First-principles data

formula & symmetry & theory & result \\
\hline
RbNa$_7$(C$_2$O$_4$)$_4$ & P1 & r2SCAN+rVV10 & cell volume (32 atoms) 383.0 Å³ \\
C$_5$H$_5$FBrN & P2$_1$/m & r2SCAN+D4 & cell volume 317.8 Å³; number of formula units Z 2 \\
TaRu & R$\bar{3}$m & PET-MAD-S 1.6 (machine-learned potential) & cell volume V (hexagonal axes) 96.57 Å³; number of formula units Z 3; volume per atom 16.09 Å³ \\
HfTiZn & P4/nmm & MS-PBEl & cell volume V 107.9 Å³; number of atoms in the cell 6 \\
CrB-type TaB & - & r²SCAN & conventional cell volume (8 atoms) 89.82 Å³ \\
Li$_2$TiO$_3$ & C2/c & GGA-PBE & volume of the conventional unit cell (24 atoms) 212.9 Å³ \\
CdHgZn$_3$S$_3$Te$_2$ & Cm & r2SCANh & cell volume V (20 atoms) 501.2 Å³; volume per atom 25.06 Å³ \\
ZrSiC$_2$ & P6$_3$mc & DFT-LDA & unit cell volume (Z = 2) 102.5 Å³ \\
FeCoB2 & I-4m2 & PET-OMat-S (machine-learned potential) & unit cell volume 126.4 Å³; number of formula units Z 4 \\
Pb$_3$AsClBr$_2$ & P4/mmm & HSE & unit cell volume (Z = 1) 230.2 Å³; volume per atom 32.89 Å³ \\
monazite-type SrSeO$_4$ & - & vdW-DF3-opt2 & unit cell volume 349.0 Å³; number of formula units Z 4; volume per atom 14.54 Å³ \\
Hg$_{10}$GeTcSe$_4$S$_8$ & P1 & r2SCAN+rVV10 & cell volume 625.9 Å³; number of atoms in the cell 24 \\
Sc$_2$CuAu & P4/mmm & r²SCAN & volume of the conventional unit cell (4 atoms) 73.32 Å³ \\
COS & R3m & r2SCAN+rVV10 & unit-cell volume (hexagonal axes) 178.0 Å³; number of atoms in the cell 9 \\
wurtzite-derived Mg$_2$PN$_3$ & - & HSE & unit cell volume (Z = 4) 257.8 Å³ \\
BeCd$_3$Te$_4$ & Amm2 & PET-OMat-S (machine-learned potential) & unit-cell volume 521.2 Å³; number of atoms in the cell 16; volume per atom 32.58 Å³ \\